CaY6Bi2MgSe6 (Fm-3m) was studied in r²SCAN+rVV10, where its photon-energy span of the optically clear window above the lowest-lying plasmon mode equals 0.00 eV, its width of the photon-energy range with indefinite permittivity equals 0.00 eV, its chroma in the L*a*b* color space equals 12, its L* equals 45, its a* value equals -2 and its color coordinate b* equals -12.